First-principles data

Q: What does r²SCAN+rVV10 give for Rb₄Sc₃UTe₈ (#166)?
A: The energy above the convex hull is 13 meV atom⁻¹, the energy of cohesion is 4.03 eV atom⁻¹, the volumetric mass density is 5.14 g/cm³ and the SOC-corrected formation energy is -1.390 eV atom⁻¹.

Task: estimate the r²SCAN+rVV10 result for cubic Sc₂O₃(110) covered by cubic RuGe(110).
Answer: work of interfacial separation 1.41 J m-2, shortest interatomic distance across the interface 1.82 Å and interfacial dipole 2.42 eV

Task: estimate the r2SCAN result for Bi4Cu3V2O14 (P-1) (remark: has imaginary modes).
Answer: most negative phonon frequency -28 cm⁻¹, highest phonon frequency ω_max 936 cm⁻¹ and frequency of the highest longitudinal optical (LO) mode at the Γ point 936 cm⁻¹

Q: What does r2SCAN give for Ca₂CdTeO₆ (#14)?
A: The Fröhlich α (electrons) is 2.07, the electron polaron binding energy E_p is 119 meV, the polaronic electron mass is 0.65 m₀ and the average ħω_LO is 56 meV.

Q: What does r2SCAN give for Na₂ZnB₆O₁₁ (#15)?
A: The NLO coefficient d_powder is 0.00 pm/V and the maximum SHG coefficient d for parallel pump and harmonic polarizations is 0.00 pm/V.

Task: estimate the r2SCAN result for PdCuGe (#12).
Answer: L* value 82, CIE a* 0.00, b* value 4 and C* (CIELAB color) 4

Q: What does PBEsol give for LaZnAl₃ (#119) (in the unit cell of LaZnGa₃)?
A: The mean nearest-neighbour (NN) spacing is 2.663 Å and the mean first-shell distance ⟨R⟩ for the Al site is 2.538 Å.

Task: estimate the r2SCAN result for a (101)-oriented surface of Ti₃RuO₈ (#71) (terminated by a half layer of O over a half layer of RuO₂, a half layer of O and Ti).
Answer: WF 5.84 eV

Q: What does r²SCAN+U give for Ba₃CrSn₂O₉ (#12)?
A: The energy above the convex hull is 55 meV atom⁻¹, the volumetric mass density is 6.98 g/cm³ and the SOC-corrected formation energy is -2.530 eV atom⁻¹.

Task: estimate the r²SCAN+rVV10 result for C₆H₉NO₃ (#29).
Answer: energy above the convex hull 141 meV atom⁻¹, energy of cohesion 4.69 eV atom⁻¹ and volumetric mass density 1.46 g/cm³

Task: estimate the PBEsol result for La₃ScO (#221).
Answer: ΔH_f -1.18 eV atom⁻¹

Q: What does r2SCAN give for In₂AgSb (#38)?
A: The density of states N(E) averaged over approximately E_F ± 0.2 eV is 0.329 states/eV per atom and the average Fermi velocity is 6.409 10⁵ m/s.

Q: What does r²SCAN+rVV10 give for InTe (I4/mmm)?
A: The elongation of the Wulff polyhedron is 1.16, the Wulff shape flatness is 1, the surface area fraction of the dominant form on the equilibrium crystal shape is 43 %, the Wulff-averaged surface energy is 0.357 J m-2, the formation energy E_f of 5 nm NPs is -0.294 eV atom⁻¹ and the Wulff crystal sphericity is 0.95.

Q: What does HSE06 give for MgNiTiO(PO₄)₂ (#62)?
A: The theoretical direct band gap is 4.59 eV.

Task: estimate the PBEsol result for TaPd (P4/nmm).
Answer: mean atomic volume 16.1 Å^3/atom

Q: What does r²SCAN+rVV10 give for CsNaAg₂I₄ (#23)?
A: The I quadrupolar coupling constant C_Q (absolute value) is 537 MHz and the highest I NQR frequency is 160 MHz.